DFT results

crystal & space group & method & result \\
\hline
YTiO$_{3}$ & R3c, rhombohedral & SevenNet-l3i5 (machine-learned potential) & cell volume (hexagonal axes, 30 atoms) 366.7 Å³ \\
Ba$_{2}$La$_{5}$As$_{3}$S$_{4}$ & R3m, rhombohedral & DFT-r2SCAN & cell volume (hexagonal axes) 1231 Å³; number of atoms in the cell 42 \\